First-principles data

double perovskite Ba₂MgUO₆ by r²SCAN (remark: has imaginary modes) -> wavenumber of the highest-lying longitudinal polar phonon 676 cm^-1
La(110) [Fm3̄m] deposited on Ca₂Nb₂O₇(110) [Fd3̄m] by r2SCAN+rVV10 -> shortest interatomic distance across the interface 2.14 Å, interface dipole (ID) -0.36 eV
rhombohedral Al₄C₃, gap: HSE06, wavelength: 193, period: 80, width: 30, height: 150 by Meep, on r2SCAN with the gap of HSE06 -> polarization contrast ratio of the wire grid at a wavelength of 193 nm 52.9 dB, transmittance of the wire-grid polarizer at 193 nm 20 %
monoclinic Cu₁₃Mg₆Co₃RhSb₃O₂₆ (C2) by r2SCAN+U -> mean free path at which the normalized cumulative κph reaches 0.5 at 300 K in r²SCAN+U BTE calculations 116.7 nm, average lattice thermal conductivity of the isotopically pure crystal at 300 K (BTE, r2SCAN+U) 20.03 W/m·K, relative weight of four-phonon processes in the scattering of heat-conducting phonons at 300 K (r2SCAN+U Boltzmann transport) 11.9 %, fraction of bulk lattice thermal conductivity retained at a grain size of 50 nm (300 K, r2SCAN+U) 38 %
triclinic Sc(OH)Br₂·5H₂O (P1̄) by r2SCAN+rVV10 -> density of states effective mass for electrons 1.5 m0, electron effective density of states (Nc) at 300 K 4.7e+19 cm^-3, energy distance from the lowest conduction band to the next 0.15 eV, hole effective mass 12 m0, hole density-of-states effective mass 11 m0, effective valence band density of states (300 K) 9.6e+20 cm^-3
monoclinic LaN₂ (C2/c) by PBEsol -> V/N 14.2 Å3/atom
rhombohedral WRuCoAl₉ (R3) by PET-OMat-S (machine-learned potential) -> C44 74.95 GPa, Poisson's ratio (Hill) 0.345, polycrystalline longitudinal sound velocity 5.945 km/s, isotropic aggregate VS 2.892 km/s, Debye temperature (elastic) 394.7 K
rhombohedral Sr₆YCr(BO₃)₆ (R3̄) by r2SCAN+U -> effective valence band density of states (300 K) 1.1e+21 cm^-3, energy separation to the next valence band of the same spin 0.00 eV, energy distance to the opposite-spin VBM 0.48 eV
tetragonal ZnBeGe₂N₄ (I4̄) by r²SCAN -> modulus of elasticity in shear 124 GPa, elastic modulus 308 GPa, Poisson's ratio (μ) 0.24, density ρ 5.59 g/cm^3, B 196 GPa, universal anisotropic index 0.75
tetragonal Hf₂Ag (I4/mmm), at the lattice parameters of Ti₂Ag by r²SCAN -> phonon-limited in-plane resistivity ρab at 300 K 19.59 μΩ-cm, phonon resistivity ρph parallel to c at T = 300 K 13.58 μΩ-cm, electron-phonon coupling constant λ 0.377, electron mean free path λ (300 K) 8.611 nm
orthorhombic Mn₃C (Cmcm) by r²SCAN -> normalized volume derivative of the magnetic moment, (V/M)(dM/dV) 1.26, B 106 GPa
monoclinic Tl₃HgCdTa₃O₁₄ (C2/c) by DD-RSH-CAM with spin-orbit coupling -> calculated energy by which the lowest direct gap exceeds the band gap with the DD-RSH-CAM functional 0.00 eV